First-principles data

Ba2GaO3 in #7 / PET-MAD, harmonic, on a structure that the potential relaxed and DFT didn't / MLIP ratio of the top to the bottom of the first phonon gap (1 if gapless): 1.3 / vibrational zero-point energy calculated with a machine learning force field: 43.2 meV per atom / vibrational entropy at 298 K from a machine-learning potential: 191.4 J/(mol K)
FeCo4Mn in P6/mmm, -2.4% uniaxial strain along [0001] / PBEsol+DMFT / Sommerfeld coefficient γ: 61.44 mJ/(mol K²)